Calculated properties

Task: estimate the r²SCAN result for B5Mn3W2 (space group No. 63).
Answer: cohesive energy 6.08 eV/atom and states at Fermi level 0.236 per eV per atom

Q: What does r²SCAN give for Cu2Mn3O8 (space group C2/m)?
A: The cohesive energy is 4.69 eV/atom.

Q: What does r²SCAN give for BaCa2 (space group P63/mmc)?
A: The cohesive energy is 2.01 eV/atom.